Simulation summary

| compound | space group | case | method | remark | work function Φ [eV] | expt. |
|---|---|---|---|---|---|---|
| Zr-Pt-Au-Al compound Zr<sub>3</sub>Pt<sub>2</sub>AuAl<sub>3</sub> | P-62m, no. 189 | (10-10) surface, film 5.9 angstroms in thickness | SOGGA | - | 3.64 | - |
| Ti-Rh compound Ti<sub>3</sub>Rh<sub>5</sub> | Pbam, no. 55 | (010) surface, top layer TiRh, then Rh | r²SCAN | - | 3.80 | - |
| Y-Pd-Zn compound YPd<sub>2</sub>Zn<sub>4</sub> | P4<sub>2</sub>/mnm, no. 136 | (100) surface, film 11.0 angstroms in thickness | LDA | - | 4.43 | - |
| dysprosium nickel germanide DyNi2Ge2 | I4/mmm, #139 | (103) face, Ni termination above Ge | r²SCAN | - | 4.24 | - |
| Pd<sub>6</sub>Ge<sub>2</sub>As | P-62m, no. 189 | (10-10) surface, film 5.9 angstroms in thickness | PBEsol | - | 4.74 | - |
| TiW3 | Immm | (112) surface | r²SCAN | - | 4.80 | - |
| HfSbTe | Immm, no. 71 | (011) surface | r²SCAN | - | 4.77 | - |
| PtPb | P63/mmc | (0001) surface, ending in Pb over Pt | r²SCAN | - | 3.76 | - |
| InGaO2 | R-3m | (11-20) surface, 7.5 Å film | r2SCAN+D3(BJ)-ATM | doubtful | 4.13 | - |
| Cu2ZnSnTeSe3 | Cm | (20-1) surface, ending in ZnSe2 over Sn | r2SCAN+rVV10 | - | 5.34 | - |
| ZnBe<sub>4</sub>SiC<sub>4</sub> | P-4m2, no. 115 | (110) surface | r²SCAN | - | 4.62 | - |
| half-Heusler BiPdYb | - | (110) surface, top layer BiPdYb, then BiPdYb | r2SCAN+rVV10 | - | 3.92 | - |
| bcc Ba | - | (110) surface | r2SCAN+rVV10 | - | 2.46 | Ba (bcc, Im-3m): work function = 2.52 eV |
| Th2Cu2Sn | Cmmm | (111) surface | r2SCAN+rVV10 | - | 3.64 | - |
| NdNiSb2 | P4/nmm | (001) surface, no spin | r²SCAN | - | 4.72 | - |
| V-Pt-Zn compound VPt<sub>3</sub>Zn<sub>2</sub> | P4/mmm, no. 123 | (101) surface, film 10.7 angstroms in thickness | vdW-DF3-opt1 | - | 5.03 | - |
| ordered Ta<sub>0.5</sub>Nb<sub>0.5</sub>C | R3m, no. 160 | (11-20) surface, film 6.2 angstroms in thickness | r²SCAN | - | 3.87 | - |
| Sc5ZrRh6 | Cmmm | (010) surface, 6.7 Å film | PBEsol | - | 4.06 | - |
| calcium tungsten oxide CaW<sub>2</sub>O<sub>6</sub> | Pmn2<sub>1</sub>, no. 31 | (100) surface, top layer 2 O, then 2 W | r²SCAN | - | 2.56 | - |
| fcc Fe | Fm-3m | (110) surface | r²SCAN | - | 3.85 | Fe (γ, Fm-3m): work function = 4.31 eV (thermionic) |
| scandium germanide Sc<sub>5</sub>Ge<sub>4</sub> | Pnma, no. 62 | (100) surface, top layer Ge, then 2 Sc and 2 Sc | r²SCAN | - | 3.70 | - |
| zirconium oxide Zr<sub>3</sub>O | R32, no. 155 | (11-26) surface, top layer a half-occupied layer of O, then 3 Zr | r²SCAN | - | 3.67 | - |
| Co-Rh-Ga compound CoRh<sub>4</sub>Ga<sub>3</sub> | Pmmm, no. 47 | (001) surface, top layer Rh, then Ga | r²SCAN | - | 4.77 | - |
| Sc4IrCu2Al | R-3m | (10-11) surface, ending in Sc over Cu, Sc and Ir | r²SCAN | - | 3.20 | - |